formula	space group	functional	second-order elastic constant C24 [GPa]	second-order elastic constant C25 [GPa]	second-order elastic constant C26 [GPa]	second-order elastic constant C34 [GPa]	second-order elastic constant C35 [GPa]	second-order elastic constant C36 [GPa]
C₁₂H₁₄N₂O₃S	#2	r2SCAN+rVV10	-2.7	-1.3	-5.2	-3.8	-5.6	-0.2